DFT results

Li2ZnSnSe4 (Pc) by r²SCAN => Fröhlich α (electrons) 0.729, electron-polaron binding energy E_b 24 meV, electron effective mass including polaronic renormalisation 0.36 m_0, Frohlich coupling strength for holes 1.24, polaronic binding energy of a hole 41 meV, average ħω_LO 32 meV
TbSF (P4/nmm), electron transport by HSE => Seebeck coefficient at 600 K and a carrier concentration of 1e+18 cm⁻³ -469 μV/K, Seebeck coefficient at 600 K and a carrier concentration of 1e+19 cm⁻³ -274 μV/K, Seebeck coefficient at 600 K and a carrier concentration of 1e+20 cm⁻³ -106 μV/K
KNpPo2 (R-3m) by r2SCAN+rVV10 => cohesive energy (E_coh) 3.84 eV atom⁻¹, density ρ 7.34 g/cm3, spin-orbit-corrected formation energy per atom -0.967 eV atom⁻¹
HfTa2Ge2Si4 (C222) by AM05 => calculated bandgap energy 0.0 eV
Ba₆Ga₃O (P2₁) by r²SCAN => occupation n_2p per O atom 5.2, oxygen 2p band centre (filled states only, Fermi level at zero) -3.76 eV
HoAlF₆ (Fm3̄m) by r²SCAN => NN Al–F separation 1.80 angstrom, NN Ho–F separation 2.15 angstrom
silver metaborate (AgBO₂) (Cc) by r²SCAN (remark: signs depend on the cell's orientation) => bare electronic contribution to r13 0.08 pm/V, bare electronic contribution to r33 0.63 pm/V, bare electronic contribution to r23 -0.77 pm/V, bare electronic contribution to r42 -0.68 pm/V, bare electronic contribution to r11 0.58 pm/V, bare electronic contribution to r53 0.13 pm/V
RbNiCl3 (P63/mmc), at 300 K by r2SCAN+U => v_median of heat carriers along the axis of largest κ 2.9 km s⁻¹, median relaxation time τ of the heat carriers in the direction of maximum thermal conductivity 1.8 ps
Rh2CdHg3 (Cmmm), -3% uniaxial strain along [010] by SOGGA11 => mean density of states in a window of roughly ±0.2 eV centred on E_F 0.419 states/eV per atom, strain energy 4.217 meV atom⁻¹, longitudinal stress in uniaxial tension (+) or compression (−) -2.038 GPa
Ho2ScHfRe6Os2 (P3m1) by r²SCAN => formation enthalpy -0.4 eV atom⁻¹
Ba₂Au₆ZnAl (R3̄m) by r²SCAN => imaginary dielectric function ε_2 (interband only) at 0.5 eV 37, imaginary dielectric function ε_2 (interband only) at 0.75 eV 37, imaginary dielectric function ε_2 (interband only) at 1 eV 34, imaginary dielectric function ε_2 (interband only) at 1.25 eV 29, imaginary dielectric function ε_2 (interband only) at 1.5 eV 20, imaginary dielectric function ε_2 (interband only) at 2 eV 14
chalcopyrite copper indium diselenide (I4̄2d) by r²SCAN => CIE 1976 lightness 61, a* 3, b* 5, CIELAB chroma 6
BiIn₂GaS₆ (P2₁/m) by r2SCAN+rVV10 => energy above the convex hull 0.0 meV atom⁻¹, cohesive energy (E_coh) 3.65 eV atom⁻¹, density ρ 4.99 g/cm3, spin-orbit-corrected formation energy per atom -0.685 eV atom⁻¹
SrPt2ZnIn (I-4m2) by r²SCAN => resistivity × MFP, worst axis 13.9 ×10⁻¹⁶ Ω m²
CaLa₂Pt₄Ge₃ (P4̄m2) by r²SCAN => elastic constant C11 142 GPa, elastic constant C12 73.9 GPa, elastic constant C13 97.2 GPa, elastic constant C33 130 GPa, elastic constant C66 21.9 GPa
aluminium selenide (Al₂Se₃) (P3m1) by r2SCAN+D3(BJ) => cell parameter a 3.745 angstrom, c-axis lattice parameter 9.402 angstrom, density ρ 4.229 g/cm3, avg. NN distance r_NN 2.408 angstrom, mean interlayer spacing ⟨d⟩ 9.402 angstrom; vs observed: Al2Se3 (wurtzite, P63mc): density = 3.9 g/cm³
SnN₂S₂ (C2/m) by HSE => calculated bandgap energy 2.5 eV
GdGaO3 (Pnma) by r²SCAN => vibrational free energy at 50 K 61 meV atom⁻¹, vibrational free energy at 100 K 60 meV atom⁻¹, vibrational free energy at 200 K 50 meV atom⁻¹, vibrational free energy at 298 K 33 meV atom⁻¹, vibrational free energy at 600 K -57 meV atom⁻¹, vibrational free energy at 1000 K -233 meV atom⁻¹
Ca₂AuIn₇ (P4̄m2) by r²SCAN => imaginary dielectric function ε_2 (interband only) at 0.5 eV 34, imaginary dielectric function ε_2 (interband only) at 0.75 eV 28, imaginary dielectric function ε_2 (interband only) at 1 eV 32, imaginary dielectric function ε_2 (interband only) at 1.25 eV 28, imaginary dielectric function ε_2 (interband only) at 1.5 eV 37, imaginary dielectric function ε_2 (interband only) at 2 eV 31
1T-tin(IV) selenide (P3̄m1), at 600 K by r2SCAN+rVV10 => cubic-to-harmonic force ratio in percent at classical thermal displacements 24, percentage share of four-phonon interactions in the scattering of heat-conducting phonons 9, percentage of lattice thermal conductivity from wave-like tunnelling 3
La6NiRhIn2 (P-1) by r²SCAN => formation enthalpy -0.5 eV atom⁻¹
Fe₄RhIr₃ (Pmmm) by r²SCAN (remark: metallic, and in good metals electrons carry most of the heat) => B/G ratio 2.61, longitudinal speed of sound 5.15 km s⁻¹, v_t 2.59 km s⁻¹, v_m 2.91 km s⁻¹, T_D 365 K, minimal lattice thermal conductivity (k_min) 1.0 W m-1 K-1
Cu₂Sc₂O₅ (110) surface (Pna2₁), terminated by CuO over a half-occupied layer of Sc₂O₂ and ScO₃ by r²SCAN => outward displacement of the outermost Cu atoms relative to the slab centre -0.35 angstrom, outward displacement of the outermost O atoms relative to the slab centre -0.12 angstrom
wurtzite gallium(III) nitride (P6₃mc), Ba at the Ga position by r2SCAN with HSE06 band edges (remark: further charges may be stable) => no. of unpaired electrons for defect charge +1 2, no. of unpaired electrons for defect charge 0 1, no. of unpaired electrons for defect charge -1 0.00